Calculated properties

With r2SCAN with HSE06 band edges, we obtain for Te on Sb's site in SrCuSbOSe2 (space group P21/m) a (-/3-) thermodynamic transition level above the valence band edge of 1.55 eV and a (-/3-) thermodynamic transition level below the conduction band edge of 0.32 eV.

With HSE06, we obtain for Nd on Ga's site in BaNdGaO4 (space group P212121) (remark: 4f levels left out) a (2+/+) thermodynamic transition level above the valence band edge of 0.62 eV, a (2+/+) thermodynamic transition level below the conduction band edge of 4.85 eV, a (+/0) thermodynamic transition level above the valence band edge of 0.63 eV, a (+/0) thermodynamic transition level below the conduction band edge of 4.84 eV, a (0/2-) thermodynamic transition level above the valence band edge of 4.51 eV and a (0/2-) thermodynamic transition level below the conduction band edge of 0.96 eV.

With HSE06, we obtain for P on Si's site next to a vacancy of Si in ZrSiO4 (space group I41/amd) (remark: P_Si–v_Si can rearrange into a lower defect) a (0/3-) thermodynamic transition level above the valence band edge of 2.60 eV and a (0/3-) thermodynamic transition level below the conduction band edge of 3.85 eV.

Calculations on Ho on Ba's site in Ba7Zr(BO3)6 (space group R-3) (site 3a at 0 0 0) with HSE06 (remark: further charges may be stable; 4f levels left out) yield a (+/0) thermodynamic transition level above the valence band edge of 5.11 eV and a (+/0) thermodynamic transition level below the conduction band edge of 0.63 eV.